First-principles data

crystal & symmetry & functional & result \\
\hline
LiNi3H5 & Cmcm & r²SCAN & mass density 5.39 g/cc; E$_{hull}$ (compound itself excluded from the hull) 30 meV atom⁻¹; cohesive energy of the solid 3.16 eV/atom; electronic DOS g(E$_{F}$) 0.24 per eV per atom \\
GaPSeS3 & P21/c & r²SCAN+rVV10 & mass density 3.19 g/cc \\
Tl$_{2}$Sr & P6$_{3}$/mmc & r²SCAN & mass density 8.74 g/cc; E$_{hull}$ (compound itself excluded from the hull) -45 meV atom⁻¹; cohesive energy of the solid 2.43 eV/atom; electronic DOS g(E$_{F}$) 0.19 per eV per atom \\
MnReCl6 & R-3 & r²SCAN+U & mass density 4.15 g/cc; E$_{hull}$ (compound itself excluded from the hull) 58 meV atom⁻¹ \\